Simulation summary

AuMo<sub>6</sub>Te<sub>6</sub> (C2) by r²SCAN+rVV10 → states at Fermi level with spin-orbit coupling 0.37 per eV per atom
Sr7Mn4O15 (P21/c) by r²SCAN+U → hole mass (at 17° from a) 17 m_e, hole mass (at 17° from the normal to the ab plane) 24 m_e, hole mass (along b) 33 m_e
Sc<sub>2</sub>RhIrIn<sub>4</sub> (Amm2) by r2SCAN meta-GGA → colour CIELAB (L*) 78, colour CIELAB (a*) 0.00, colour CIELAB (b*) -1, colour CIELAB (C*) 1
Ca<sub>3</sub>Mg<sub>4</sub>(0001) surface (P6<sub>3</sub>/m), film thickness 13.6 Å by MEAM (force field) → surface energy 0.46 J/m2
Ti4GeC2Bi (P-6m2) by r2SCAN meta-GGA → permittivity at 633 nm (ε1) 0.80, permittivity at 633 nm (ε2) 20
cubic Laves phase MgCu<sub>2</sub>(111) on top of γ-KNO<sub>3</sub>(11-20) by r²SCAN+rVV10 → shortest distance across 2.00 Å, interface dipole -0.09 eV
La<sub>2</sub>Al<sub>7</sub> (P-3m1) by r2SCAN meta-GGA → shear modulus 47.7 GPa, Young's modulus 117 GPa, Poisson ratio 0.23, density 4.06 g/cm³, hydrostatic bulk modulus 72.5 GPa, universal anisotropy index 0.09
SrNi<sub>2</sub>Al<sub>5</sub> (Immm) by r2SCAN meta-GGA → wavelength (dip in reflectance) 630 nm, reflectance (dip in reflectance) 48 %
Pd<sub>2</sub>TiSi (Cmcm) by r2SCAN meta-GGA → plasma frequency 3.48 eV, rms Fermi velocity 2.98 ×10⁵ m/s, resistivity times mean free path 13.3 ×10⁻¹⁶ Ω m², lowest plasma frequency 2.80 eV, highest plasma frequency 3.80 eV, resistivity times mean free path along best axis 11.8 ×10⁻¹⁶ Ω m²
Zn<sub>4</sub>(C<sub>2</sub>O<sub>4</sub>)(PO<sub>4</sub>)<sub>2</sub>·2H<sub>2</sub>O (P2<sub>1</sub>/c) by r²SCAN+rVV10 → electrons per atom (filled shells, P 3p) 1.0, band centre from the valence band top (filled shells, P 3p) -5.25 eV, electrons per atom (filled shells, O 2p) 5.0, band centre from the valence band top (filled shells, O 2p) -3.45 eV
KNaPrTaO<sub>5</sub> (P4/nmm) by r2SCAN meta-GGA (remark: without LO-TO splitting) → top optical phonon 824 cm-1
Ca2(CN2)I2 (C2/m) by r²SCAN+rVV10 → theoretical least direct gap 4.34 eV, theoretical band gap with spin-orbit coupling 4.16 eV
Nb<sub>6</sub>CN<sub>2</sub> (P-31m) by HSE06 hybrid DFT → elastic constant C33 470.8 GPa, elastic constant C44 147.1 GPa, Poisson's ratio (Hill average) 0.294, longitudinal speed of sound in a polycrystal 7.471 km/s, transverse speed of sound in a polycrystal 4.037 km/s, elastic Debye temperature 564.6 K
IOF<sub>3</sub> (P2<sub>1</sub>2<sub>1</sub>2<sub>1</sub>) by r²SCAN+rVV10 and r²SCAN → largest longitudinal e 0.23 C/m², largest longitudinal d 6.0 pC/N, largest shear d 12.8 pC/N, size of hydrostatic d 0.0 pC/N, largest longitudinal g 85.7 mV m/N, largest thickness coupling k2 1.7 %
Na<sub>4</sub>ThNp<sub>3</sub>S<sub>8</sub> (R-3m) by r2SCAN meta-GGA → magnetisation 0.39 T, spin polarisation at Fermi level 96 %
CdPt(PO<sub>4</sub>)<sub>2</sub> (C2/m) by HSE06 hybrid DFT → theoretical least direct gap 3.64 eV, theoretical band gap with spin-orbit coupling 3.39 eV, theoretical least direct gap with spin-orbit coupling 3.67 eV